B3LYP run on half-Heusler MnNiSb [F-43m] finished: unit cell volume = 217.0 Å³, number of atoms in the cell = 12